Calculated properties

r2SCAN+rVV10 gives Ba2CaSnTe4 in P2/m a cell volume (Z = 1) of 299.7 Å³.